DFT results

| Crystal | Symmetry | Case | Method | Remark | Result | lab value |
|---|---|---|---|---|---|---|
| ZrPd2In5 | I4/mmm, no. 139 | - | DFT (PBEsol) | - | N(E) within ~0.2 eV of E_F 0.271 states/eV per atom | - |
| purpurite (MnPO4) | - | - | r2SCAN+U | - | AFM ordering temperature (T_N) 28 K; magnetic transition temperature (MFA) 43 K; Weiss temperature -36 K; magnon bandwidth W 7.6 meV; fastest spin-wave speed 3.0 km/s; lowest magnon propagation speed 0.60 km/s | MnPO4 (phase not stated): Curie-Weiss temperature = -53 K |
| Sc4Bi3Te | Cmmm, no. 65 | - | PBEsol+SOC | - | electron-phonon resistivity at 300 K 26.0 micro-ohm cm | - |
| Co5CrO12 | P-1, no. 2 | - | r2SCAN+U+rVV10 | - | band gap pressure coefficient -3.6 meV/GPa; calculated V(dE_g/dV) 0.17 eV; slope of ln(magnetic moment) vs. ln(volume) 0.20; bulk modulus B 46.0 GPa | - |
| CrCoAlB2 | Amm2, no. 38 | - | DFT (r2SCAN) | - | electric field gradient V_zz at Cr -2.35 ×10²¹ V/m²; EFG asymmetry parameter η at the Cr site 0.51; absolute value of the nuclear quadrupole coupling constant of chromium 8.52 MHz; highest ν_NQR(Cr) 4.44 MHz; electric field gradient V_zz at Co -1.87 ×10²¹ V/m²; EFG asymmetry parameter η at the Co site 0.04 | - |
| CuGaSeS | Cc | temperature: 600, bands: hse06, carriers: electrons, doping: 19 | perturbation theory (r2SCAN) | - | ε_inf specified in the AMSET settings 8.4 | - |
| RbGaSi7P2 | Pm, no. 6 | - | hybrid DFT (HSE06) | - | volume per atom 21.6 A^3/atom | - |
| La4Pt2Cu5 | P2/m | - | DFT (r2SCAN) | - | number of 3d electrons per copper atom in filled states 9.7; centroid of the occupied Cu 3d PDOS (E_F = 0) -3.10 eV | - |
| Mg3Be4STe6 | R3m, no. 160 | - | DFT (r2SCAN) | - | density 4.190 g cm⁻³; mean nearest-neighbor separation 2.447 Å; lattice parameter a 4.145 Å; unit-cell parameter c 72.44 Å; ⟨d⟩ from the Be site to its 4 NNs 2.479 Å | - |
| Ba7Pd(BO3)6 | R-3, no. 148 | - | DFT (r2SCAN) | - | hull distance 0.0 meV/atom; cohesion energy 6.11 eV atom⁻¹; density 5.02 g cm⁻³ | - |
| KS2O3 | Cc, no. 9 | F_O center, Wyckoff site 4a, (x, y, z) = (0.12, 0.06, 0.44), atomic chemical potentials minimizing the defect formation energy | r2SCAN with HSE06 band edges | - | formation energy at the VBM for charge state +1 -0.56 eV; formation energy at the VBM for charge state 0 1.41 eV; formation energy at the VBM for charge state -1 3.98 eV | - |
| Pt6In2BP | I4mm, no. 107 | - | DFT (r2SCAN) | - | volume per atom 17.1 A^3/atom | - |
| YPdPtAl | P-6m2, no. 187 | - | DFT (r2SCAN) | - | volume per atom 18.7 A^3/atom | - |
| Ba2Ga2Al | C2/m, no. 12 | - | DFT (r2SCAN) | - | resistivity–mean free path product along the worst axis 55.6 ×10⁻¹⁶ Ω m² | - |
| Rb3CuSe2 | R-3c | - | hybrid DFT (HSE06) | - | calculated band-gap energy 2.85 eV | - |
| InBi2Te4 | R-3m | - | SCAN+rVV10 | doubtful: it includes the strain energy of another functional's geometry | enthalpy of formation -0.18 eV atom⁻¹ | - |
| KMgP3O9 | R3 | - | hybrid DFT (HSE06) | - | calculated band-gap energy 7.51 eV | - |
| C6H3N2SBr | P-1, no. 2 | O_N center, chemical potentials from equilibrium with the compound's decomposition products, position 2i, (x, y, z) = (0.31, 0.73, 0.94) | r2SCAN+rVV10 with HSE06 band edges | further charges may be stable | formation energy at the VBM for charge state +1 0.28 eV; formation energy at the VBM for charge state 0 1.32 eV; formation energy at the VBM for charge state -1 5.15 eV | - |
| MgNbFe2 | Fm-3m, no. 225 | - | MN15-L | - | total magnetic moment per atom 1.20 μ_B/atom | - |
| W2Be2SiC4 | P3m1, no. 156 | - | hybrid DFT (HSE06) | - | enthalpy of formation 0.05 eV atom⁻¹ | - |
| Y2Au3Al5 | Cmc21 | - | DFT (r2SCAN) | - | electronic density of states at the Fermi level N(E_F) 0.29 per eV per atom | - |
| TlLaGeSe4 | Pbca | Pb on Tl's site, in the growth that favours it most | r2SCAN+rVV10 with HSE06 band edges | further charges may be stable | formation energy at the VBM for charge state +1 -0.44 eV; formation energy at the VBM for charge state -1 2.61 eV | - |
| stannite-type CuZn2InSe4 | - | - | DFT (r2SCAN) | - | hull distance 5 meV/atom; cohesion energy 3.12 eV atom⁻¹; density 5.49 g cm⁻³ | - |
| V2Cu3Sb4 | P6_3/mmc, no. 194 | - | DFT (r2SCAN) | - | number of 5p electrons per antimony atom in filled states 3.6; centroid of the occupied Sb 5p PDOS (E_F = 0) -3.70 eV | - |
| orthorhombic InVO4 | - | temperature: 300 K | DFT (r2SCAN) | - | κ_ph 12 W/(m·K); isotopically pure lattice thermal conductivity 12 W/(m·K); lattice thermal conductivity of a polycrystal with 100 nm grains 6.2 W/(m·K); phonon thermal diffusivity D_ph 5.2 mm²/s; ρc_v 2.25 MJ/(m³ K); heat-capacity-weighted anharmonic linewidth (% of frequency) 1.5 | - |
| RbBe2PH2 | Cmcm | - | hybrid DFT (HSE06) | - | calculated band-gap energy 3.28 eV | - |
| CaIn2Zn2 | Fmmm, no. 69 | - | DFT (LDA) | - | N(E) within ~0.4 eV of E_F 0.370 states/eV per atom | - |
| Ru2VGa | P4/mmm, no. 123 | - | DFT (r2SCAN) | - | ⟨V_Bader⟩(Ru) 16.7 Å^3; ⟨V_Bader⟩(V) 8.9 Å^3; ⟨V_Bader⟩(Ga) 11.2 Å^3 | - |
| UHSeS | R3m, no. 160 | - | r2SCAN+rVV10 | - | VB effective density of states at 300 K 3.1e+20 cm^-3; E(VB) − E(VB−1) in the spin channel of the valence-band maximum 0.74 eV; energy separation between the spin-up and spin-down valence-band maxima 0.79 eV | - |
| zircon-type LaVO4 | - | (100)-oriented surface, O-terminated, with LaVO2 beneath | DFT (r2SCAN) | - | surface formation energy 0.52 J/m^2 | - |
| Pt4AlGe3 | Pm, no. 6 | - | DFT (r2SCAN) | doubtful: the cell and its end members may not have kept one structure | ΔE_mix vs. Pnma PtGe and Pnma PtAl -29.82 meV/atom | - |
| In2SbAs | I-42d | - | r2SCAN+rVV10 | - | root-mean-square displacement of In along one axis at 298 K 0.120 Å; root-mean-square displacement of Sb along one axis at 298 K 0.111 Å; root-mean-square displacement of As along one axis at 298 K 0.108 Å | - |